DFT results

r2SCAN+rVV10 run on monoclinic C5H3BrO2 in #14 finished: 2p-projected electron count per C site in the occupied bands = 2.6, DOS-weighted average of E − E_VBM over occupied C 2p states = -5.59 eV, 1s-projected electron count per H site in the occupied bands = 0.7, DOS-weighted average of E − E_VBM over occupied H 1s states = -6.38 eV, 2p-projected electron count per O site in the occupied bands = 4.4, DOS-weighted average of E − E_VBM over occupied O 2p states = -4.35 eV